{"formula": "EuHg2In", "sg": "Fm-3m, No. 225", "xc": "r²SCAN", "Eu spin moment magnitude (with SOC) [Bohr magnetons]": 6.80}